DFT results

Crystal & Space group & System & Theory & Remark & Result \\
\hline
NaLiCoCl$_4$ & C2, #5 & - & r2SCAN+U+rVV10 & - & NN Co–Cl separation 2.29 Å; NN Li–Cl separation 2.39 Å; NN Na–Cl separation 2.69 Å \\
a-Si$_{25.4}$Sr$_{6.6}$Y$_{4.8}$O$_{60}$N$_{3.2}$ & - & - & r²SCAN & a learned potential made the glass & formation energy per atom -3.010 eV/atom \\
La$_2$Cu$_4$Zn$_5$(131) surface & Fmmm, #69 & - & r²SCAN & - & work function 3.48 eV \\
MgZnRhO4 & Imma & - & r²SCAN & - & partial DOS of Zn 3d states at E$_F$ per eV and Zn atom 0.012; partial DOS of Rh 4d states at E$_F$ per eV and Rh atom 0.54; partial DOS of O 2p states at E$_F$ per eV and O atom 0.088 \\
Cu$_2$HfSeS$_2$ & C2/m, #12 & - & r²SCAN & - & elastic modulus c$_{44}$ 10.0 GPa; elastic modulus c$_{55}$ 38.0 GPa; elastic modulus c$_{66}$ 23.6 GPa; elastic modulus c$_{15}$ 15.6 GPa; elastic modulus c$_{25}$ 14.0 GPa; elastic modulus c$_{35}$ 17.9 GPa \\
GeAsS & Pnna & S vacancy & DD-RSH-CAM & further charges may be stable & transition level ε(+2/0) measured from the VBM 0.36 eV; transition level ε(+2/0) measured down from the CBM 2.47 eV; transition level ε(0/-1) measured from the VBM 2.07 eV; transition level ε(0/-1) measured down from the CBM 0.75 eV; transition level ε(-1/-2) measured from the VBM 2.56 eV; transition level ε(-1/-2) measured down from the CBM 0.27 eV \\
chalcopyrite NaPN$_2$ & I-42d, #122 & electron transport & r2SCAN + spin-orbit coupling & - & thermopower at 900 K for a doping level of 1e+18 cm⁻³ -633 μV K⁻¹; thermopower at 900 K for a doping level of 1e+19 cm⁻³ -435 μV K⁻¹; thermopower at 900 K for a doping level of 1e+20 cm⁻³ -243 μV K⁻¹; thermopower at 900 K for a doping level of 1e+21 cm⁻³ -98 μV K⁻¹ \\
NdYbSe$_3$ & Cmcm, #63 & - & r2SCAN+rVV10 & - & incompressibility 66 GPa \\
RbKMn$_2$Br$_6$ & C2/c, #15 & - & r2SCAN+U+rVV10 & - & electron DOS effective mass 0.50 m₀; conduction band effective density of states N$_c$ at 300 K 8.8e+18 cm^-3; energy separation to the next conduction band of the same spin 0.29 eV; hole eff. mass 14 m₀; valence-band density-of-states effective mass 9.3 m₀; effective density of states in the valence band at 300 K 7.1e+20 cm^-3 \\
Ag2ZnSiTe4 & I-42m & Ga substituting for Si, 1 in 5 & PBEsol+D3(BJ) & doubtful: it includes the strain energy of another functional's geometry & substitution energy -0.71 eV \\
LaCuSb$_2$ & P4/nmm, #129 & - & r²SCAN & - & average vacancy-set energy 1.01 eV \\
Ba$_4$GaI$_2$Br & P2/m, #10 & - & r2SCAN+rVV10 & - & imaginary part of the interband dielectric function at 0.5 eV 28; imaginary part of the interband dielectric function at 0.75 eV 16; imaginary part of the interband dielectric function at 1 eV 11; imaginary part of the interband dielectric function at 1.25 eV 7.9; imaginary part of the interband dielectric function at 1.5 eV 5.7; imaginary part of the interband dielectric function at 2 eV 4.0 \\
FrCl3 & Pnma & - & r2SCAN+rVV10 & - & E_above_hull 0.0 meV per atom; D$_{calc}$ 4.00 g/cm³; E$_{form}$ (SOC) -1.294 eV/atom \\
MgTa$_2$N$_4$(130) surface & Cmcm, #63 & N-terminated, with Mg beneath & r²SCAN & - & surface energy σ 1.51 J m⁻² \\
IrPt$_3$Cu$_2$In$_2$ & Fmmm, #69 & - & r²SCAN & - & average volume per atom 15.3 A^3/atom \\
Sc$_2$GeO$_5$ & C2/c, #15 & - & r²SCAN & - & vib. free energy (50 K) 74 meV per atom; vib. free energy (100 K) 73 meV per atom; vib. free energy (200 K) 66 meV per atom; vib. free energy (298 K) 52 meV per atom; vib. free energy (600 K) -24 meV per atom; vib. free energy (1000 K) -180 meV per atom \\